We ran r2SCAN meta-GGA on Ni3Rh3Pt2 [Pmmm, orthorhombic] and found that its density of states at the Fermi level is 1.04 per eV per atom.

When Li2C6H4O8S2·2H2O [P-1, triclinic] is calculated with r2SCAN+rVV10, the electric field gradient (EFG) Vzz at lithium nuclei is 0.047 ×10²¹ V/m², the ηQ(Li) is 0.53, the Li NQCC (absolute value) is 0.045 MHz, the highest nuclear quadrupole resonance frequency of lithium is 0.024 MHz, the electric field gradient (EFG) Vzz at sulfur nuclei is 1.57 ×10²¹ V/m² and the ηQ(S) is 0.73.

We ran r2SCAN meta-GGA on SrZnSi [P63/mmc, hexagonal] and found that its V/N is 23.8 Å³ per atom.

We ran r2SCAN meta-GGA on Pt6AuZn [P4/mmm, tetragonal] and found that its real part of the relative permittivity at 633 nm is -16 and its dielectric loss factor ε″ at 633 nm wavelength is 21.

We ran r2SCAN meta-GGA on Be15Ge16AsP32 [P-4, tetragonal] and found that its bulk elastic modulus is 87 GPa.

When AlInN2(010) [wurtzite (10-10)]/tungsten disulfide (0001) is calculated with r2SCAN+rVV10, the ideal work of separation (W_sep) is 0.65 J/m², the shortest film–substrate distance is 2.79 Å and the interfacial dipole is 0.37 eV.

When Pb2ZnFeO6 [R3, rhombohedral] is calculated with HSE06 hybrid DFT, the theoretical electronic band gap is 0.24 eV.

We ran r2SCAN meta-GGA on Lu2GeSe [R-3m, rhombohedral] (on the lattice of Lu2SiSe) and found that its mean nearest-neighbor separation is 2.815 Å and its average Ge-site bond length (6 nearest neighbors) is 2.782 Å.

We ran PET-MAD-S 1.6 (machine-learned potential) on ordered Mg0.5Hg0.25Zn0.25Se [P-4m2, tetragonal] (remark: without LO-TO splitting) and found that its highest phonon wavenumber at q = 0 (without LO–TO splitting) is 331 1/cm.

When ordered Hf0.25Zr0.75Si [Pm, monoclinic] is calculated with r2SCAN meta-GGA, the bulk elastic modulus is 152 GPa.

We ran HSE06 + SOC on hole-type charge carriers in aluminum vanadate (AlVO4) [Cmcm, orthorhombic] and found that its (PF/τ)_max (300 K, abs(S) ≥ 100 μV/K) is 6.7 ×10¹⁰ W/(m K² s).

When barium oxide (100)/molybdenum diselenide (0001) is calculated with r2SCAN+rVV10, the ideal work of separation (W_sep) is 0.433 J/m², the shortest film–substrate distance is 3.53 Å and the interfacial dipole is -0.972 eV.

We ran r2SCAN+rVV10 on Rb2CuTaSe4 [Fddd, orthorhombic] and found that its occupied Se 4p band center relative to the valence band maximum is -2.25 eV.

When ZnPdPt2O6 [Cmmm, orthorhombic] (at 600 K) is calculated with r2SCAN meta-GGA, the median phonon MFP for thermal transport is 34 nm, the thermal-conductivity-weighted median phonon group velocity is 3.0 km s⁻¹ and the median relaxation time of heat-carrying phonons is 8.8 ps.

When AgNi2GaF8 [Cmmm, orthorhombic] is calculated with r2SCAN+U, the electric field gradient (EFG) Vzz at gallium nuclei is 4.96 ×10²¹ V/m², the ηQ(Ga) is 0.60, the Ga NQCC (absolute value) is 20.5 MHz and the highest nuclear quadrupole resonance frequency of gallium is 10.9 MHz.

We ran r2SCAN meta-GGA on YScPtAu [F-43m, cubic] and found that its real part of the relative permittivity at 633 nm is -4.2 and its dielectric loss factor ε″ at 633 nm wavelength is 6.3.

We ran r2SCAN meta-GGA on Chevrel-phase HgMo6S8 (remark: metallic, and in good metals electrons carry most of the heat) and found that its bulk modulus divided by modulus of rigidity is 2.65, its speed of sound (longitudinal) is 4.16 km s⁻¹, its shear wave velocity is 2.08 km s⁻¹, its mean sound velocity vm is 2.34 km s⁻¹, its characteristic Debye temperature Θ is 262 K and its minimum lattice thermal conductivity is 0.66 W m-1 K-1.

We ran DFT (PBEsol) on ordered AlSi0.75Ge0.25P [Cm, monoclinic] and found that its directionally averaged hole effective mass (harmonic mean) is 0.277 m_e, its isotropic shear modulus μ (Hill approximation) is 48.11 GPa, its isotropic Young's modulus in the Voigt–Reuss–Hill (VRH) scheme is 121.5 GPa, its Γ-point frequency of the computational cell's topmost phonon branch is 482.3 1/cm, its energy of mixing ΔE_mix (reference states: AlSiP and AlGeP, both in space group R3m) is 8.258 meV per atom and its Poisson's ratio νH in the Hill approximation is 0.263.

When NaErCl4 [P2/c, monoclinic] is calculated with r2SCAN+rVV10, the G is 10.9 GPa, the Young modulus is 28.5 GPa, the Poisson's ratio is 0.31, the calculated density is 3.51 g cm⁻³, the bulk modulus (K) is 24.2 GPa and the elastic anisotropy index Aᵁ is 0.83.

When Ti3PdIn2 [P4/mmm, tetragonal] is calculated with r2SCAN meta-GGA, the V/N is 18.0 Å³ per atom.

We ran r2SCAN meta-GGA on titanium orthosilicate (TiSiO4) [Cmmm, orthorhombic] and found that its directionally averaged hole effective mass (harmonic mean) is 1.758 m_e, its isotropic shear modulus μ (Hill approximation) is 160.9 GPa, its isotropic Young's modulus in the Voigt–Reuss–Hill (VRH) scheme is 402.5 GPa, its Poisson's ratio νH in the Hill approximation is 0.251 and its longitudinal wave velocity of the polycrystalline aggregate is 10.65 km s⁻¹.

When ordered Ga0.5Al0.5Sb [I-42d, tetragonal] is calculated with G0W0 from HSE06, the smallest direct quasiparticle gap from G0W0 on top of HSE06 is 1.78 eV and the Eg^dir − Eg (HSE06+G0W0) is 0.13 eV.

When ScTaRh6 [Fm-3m, cubic] is calculated with r2SCAN meta-GGA, the G is 133 GPa, the Young modulus is 339 GPa, the Poisson's ratio is 0.27, the calculated density is 12 g cm⁻³, the bulk modulus (K) is 246 GPa and the elastic anisotropy index Aᵁ is 0.49.

When LaPtAlGe [Cmcm, orthorhombic] is calculated with r2SCAN meta-GGA (remark: metallic, and in good metals electrons carry most of the heat), the bulk modulus divided by modulus of rigidity is 2.99, the speed of sound (longitudinal) is 4.20 km s⁻¹, the shear wave velocity is 2.02 km s⁻¹, the mean sound velocity vm is 2.27 km s⁻¹, the characteristic Debye temperature Θ is 245 K and the minimum lattice thermal conductivity is 0.60 W m-1 K-1.

We ran r2SCAN meta-GGA on Ba8SrIn4N [I4/m, tetragonal] and found that its bulk elastic modulus is 19 GPa.

We ran r2SCAN meta-GGA on Hf2CoRh [P4/mmm, tetragonal] and found that its net spin moment is 0.37 μB/atom.

When PbSnSe3 [Amm2, orthorhombic] is calculated with RPA@r2SCAN (remark: doubtful: the cells may differ in a second way, such as a distortion that only some of them made, so their differences needn't come from the stated change), the formation energy is -0.23 eV atom⁻¹.

We ran HSE06 + SOC on Sr5Bi2Te2S6 [P-3m1, trigonal] and found that its number density of carriers of each sign without doping at 300 K is 5.6e+13 cm⁻³, its number density of carriers of each sign without doping at 600 K is 4.8e+16 cm⁻³ and its number density of carriers of each sign without doping at 900 K is 6.1e+17 cm⁻³.

We ran r2SCAN shifted to the HSE06 gap on CsRb2K2ReO6 [C2/m, monoclinic] and found that its b-axis refractive index at 589 nm is 1.99, its 589 nm refractive index along an indicatrix axis inclined at 19° to a is 2.00 and its n(589 nm) at 37° from c is 2.06.

We ran r2SCAN meta-GGA on CaYPdPt [Amm2, orthorhombic] and found that its ħω_p (intraband, unscreened) is 4.18 eV, its lowest principal unscreened plasma frequency is 3.50 eV, its lowest plasmon excitation energy is 10.20 eV, its quasi-static Q_LSPR (−ε1/ε2) at 633 nm is 0.09, its total solar absorptance of an opaque surface is 46 % and its T_vis of a 10 nm film is 31 %.

When ScZr4Ni5Sn5 [R3m, rhombohedral] is calculated with HSEsol, the average DOS within approximately ±0.4 eV of the Fermi level is 0.301 states/eV per atom.

We ran DFT (PBEsol) on Sr3FeCu2O6 [C2/m] (on the lattice of Ca3FeCu2O6) and found that its lowest zone-center optical phonon frequency (negative if imaginary) is 104.4 1/cm.